RuRh2NiAl4 (P4mm)
functional: r2SCAN+rVV10
conventional cell volume: 102.3 Å³
number of atoms in the cell: 8

tetragonal FeCo2PtNi4 (#99)
functional: EAM (force field)
conventional cell volume: 90.27 Å³
number of formula units Z: 1
volume per atom: 11.28 Å³

monoclinic Ag2BiSbO4 (#5)
functional: MACE-MPA-0+D3(BJ) (machine-learned potential)
remark: doubtful: it relaxed to a cell whose proportions differ from the given one's by over 8%
conventional cell volume: 259.3 Å³
number of formula units Z: 2

tetragonal Ca4PbTe5 (#139)
functional: DFT (PBEsol)
conventional cell volume (20 atoms): 634.7 Å³

CrHfCN (P4/mmm)
functional: MACE-MPA-0 (machine-learned potential)
conventional cell volume (4 atoms): 41.40 Å³

tetragonal Zr4MnPd3 (#123)
functional: r2SCAN+rVV10
conventional cell volume (8 atoms): 141.6 Å³

rhombohedral ScInGa2O6 (#146)
functional: DFT (PBEsol)
conventional cell volume (hexagonal axes, 30 atoms): 325.4 Å³

hexagonal ZnY6Ag (#187)
functional: RPBE
conventional cell volume (8 atoms): 226.0 Å³

orthorhombic Ca2Pd2O5 (#55)
functional: r2SCAN meta-GGA
conventional cell volume: 461.2 Å³
number of atoms in the cell: 36

Tl6W2TeO18 (P3)
functional: r2SCAN+rVV10
conventional cell volume (Z = 1): 355.6 Å³

monoclinic As2SeSBr2 (#6)
functional: HSE06+D3
conventional cell volume (6 atoms): 160.0 Å³
volume per atom: 26.66 Å³

tetragonal Zn2GeSiAs4 (#82)
functional: HSE06 hybrid DFT
conventional cell volume: 354.7 Å³
number of atoms in the cell: 16

hexagonal TlGaBiI (#186)
functional: DFT (PBE)
conventional cell volume (8 atoms): 314.4 Å³

orthorhombic AlSbSe3 (#36)
functional: rev-vdW-DF2
conventional cell volume: 553.0 Å³
number of formula units Z: 4

LiMgLaPd2 (F222)
functional: DFT (PBEsol)
conventional cell volume (20 atoms): 396.7 Å³

tetragonal HfZr3Ge4Sb4 (#107)
functional: DFT (PBEsol)
conventional cell volume: 491.4 Å³
number of atoms in the cell: 24

monoclinic NaMg2Bi2 (#12)
functional: DFT-LDA
conventional cell volume: 277.5 Å³
number of formula units Z: 2
volume per atom: 27.75 Å³

monoclinic VNi5 (#12)
functional: r2SCAN meta-GGA
conventional cell volume: 128.7 Å³
number of formula units Z: 2
volume per atom: 10.72 Å³

monoclinic Sc4Se3Te3 (#12)
functional: MACE-MPA-0+D3(BJ) (machine-learned potential)
conventional cell volume: 508.6 Å³
number of atoms in the cell: 20

trigonal Hf2ZrSSe5 (#156)
functional: PET-OMat-S+D3(BJ) (machine-learned potential)
conventional cell volume: 214.8 Å³
number of atoms in the cell: 9

hexagonal Zr6NiIn2 (#189)
functional: r2SCAN meta-GGA
conventional cell volume (9 atoms): 194.5 Å³

rhombohedral K4PbCTe (#160)
functional: r2SCAN meta-GGA
conventional cell volume (hexagonal axes): 900.9 Å³
number of atoms in the cell: 21

orthorhombic InAlMoO6 (#60)
functional: r2SCANh
conventional cell volume: 382.3 Å³
number of atoms in the cell: 36

rhombohedral Cd4SnS2Se3 (#166)
functional: DFT (PBEsol)
conventional cell volume (hexagonal axes): 660.8 Å³
number of formula units Z: 3
volume per atom: 22.03 Å³